Simulation summary

crystal & space group & functional & result \\
\hline
Pb$_2$TiO$_5$ (lead titanium oxide) & Immm & r²SCAN+rVV10 & cell volume 204.8 Å³; number of atoms in the cell 16 \\
Y$_4$Ru$_5$Ir$_3$B$_8$ (yttrium ruthenium iridium boride) & C2 & DFT (PBE) & cell volume (Z = 2) 580.8 Å³ \\
ThO2 & Fm-3m & vdW-DF2 & cell volume 188.2 Å³; number of atoms in the cell 12 \\
Ca$_2$H$_3$I & P-3m1 & r²SCAN+rVV10 & cell volume (6 atoms) 98.58 Å³; volume per atom 16.43 Å³ \\
Mn$_3$Ge (manganese germanide) & P6$_3$/mmc & DFT (PBE) & cell volume 97.12 Å³; number of atoms in the cell 8 \\
WAl5 & P6322 & PET-MAD-S 1.6 (machine-learned potential) & cell volume (12 atoms) 180.8 Å³; volume per atom 15.07 Å³ \\
Hg$_3$CdTe$_2$Se$_2$ & C2 & HISS & cell volume 504.3 Å³; number of atoms in the cell 16; volume per atom 31.52 Å³ \\
As$_2$Se$_2$S & Cmc2$_1$ & HSE06+D3 & cell volume 497.0 Å³; number of formula units Z 4 \\